First-principles data

| crystal | symmetry | system | theory | remark | result |
|---|---|---|---|---|---|
| CaZnSbF | P4/nmm | CB electrons | HSE06 + spin-orbit coupling | - | Seebeck coefficient α for a doping density of 1e+18/cm³ at 300 K -371 uV/K; Seebeck coefficient α for a doping density of 1e+19/cm³ at 300 K -185 uV/K; Seebeck coefficient α for a doping density of 1e+20/cm³ at 300 K -45 uV/K |
| Sc2AlF9 | P-3m1 | CB electrons | r2SCAN + spin-orbit coupling | The electrons are so heavy that they may hop rather than move in bands, which the calculation assumes | Seebeck coefficient α for a doping density of 1e+18/cm³ at 300 K -828 uV/K; Seebeck coefficient α for a doping density of 1e+19/cm³ at 300 K -630 uV/K; Seebeck coefficient α for a doping density of 1e+20/cm³ at 300 K -432 uV/K; Seebeck coefficient α for a doping density of 1e+21/cm³ at 300 K -235 uV/K |
| AgSnAsTe3 | P21/m | CB electrons | HSE06 + spin-orbit coupling | - | Seebeck coefficient α for a doping density of 1e+18/cm³ at 300 K -500 uV/K; Seebeck coefficient α for a doping density of 1e+19/cm³ at 300 K -308 uV/K; Seebeck coefficient α for a doping density of 1e+20/cm³ at 300 K -140 uV/K; Seebeck coefficient α for a doping density of 1e+21/cm³ at 300 K -35 uV/K |
| RbCd(CO3)F | P-6c2 | mobile holes (h⁺) | r2SCAN + spin-orbit coupling | The holes are so heavy that they may hop rather than move in bands, which the calculation assumes | Seebeck coefficient α for a doping density of 1e+18/cm³ at 300 K 859 uV/K; Seebeck coefficient α for a doping density of 1e+19/cm³ at 300 K 661 uV/K; Seebeck coefficient α for a doping density of 1e+20/cm³ at 300 K 462 uV/K; Seebeck coefficient α for a doping density of 1e+21/cm³ at 300 K 262 uV/K |
| Ba4Te2SeS | P2/m | mobile holes (h⁺) | r2SCAN + spin-orbit coupling | - | Seebeck coefficient α for a doping density of 1e+18/cm³ at 300 K 432 uV/K; Seebeck coefficient α for a doping density of 1e+19/cm³ at 300 K 243 uV/K; Seebeck coefficient α for a doping density of 1e+20/cm³ at 300 K 106 uV/K; Seebeck coefficient α for a doping density of 1e+21/cm³ at 300 K 48 uV/K |
| natisite-type Na2TiGeO5 | - | CB electrons | HSE06 + spin-orbit coupling | - | Seebeck coefficient α for a doping density of 1e+18/cm³ at 300 K -711 uV/K; Seebeck coefficient α for a doping density of 1e+19/cm³ at 300 K -513 uV/K; Seebeck coefficient α for a doping density of 1e+20/cm³ at 300 K -318 uV/K; Seebeck coefficient α for a doping density of 1e+21/cm³ at 300 K -142 uV/K |
| Cd2ZnSe3 | Imm2 | mobile holes (h⁺) | r2SCAN + spin-orbit coupling | - | Seebeck coefficient α for a doping density of 1e+18/cm³ at 300 K 480 uV/K; Seebeck coefficient α for a doping density of 1e+19/cm³ at 300 K 291 uV/K; Seebeck coefficient α for a doping density of 1e+20/cm³ at 300 K 136 uV/K; Seebeck coefficient α for a doping density of 1e+21/cm³ at 300 K 49 uV/K |
| Ca2Sb | I4/mmm | mobile holes (h⁺) | r2SCAN + spin-orbit coupling | The undoped crystal's own electrons and holes change the coefficient by 10 μV/K or more up to 10²⁰ per cm³ at 300 K, up to 10²¹ at 600 K and up to 10²¹ at 900 K, and the second set's often at heavier doping and lower temperature too. Those values, of which some even have their sign reversed, hang on the gap, and on giving electrons and holes the same relaxation time. r2SCAN usually makes a gap too narrow. HSE06 gives these bands a gap of 0.43 eV | Seebeck coefficient α for a doping density of 1e+18/cm³ at 300 K -55 uV/K; Seebeck coefficient α for a doping density of 1e+19/cm³ at 300 K 16 uV/K; Seebeck coefficient α for a doping density of 1e+20/cm³ at 300 K 216 uV/K; Seebeck coefficient α for a doping density of 1e+21/cm³ at 300 K 79 uV/K |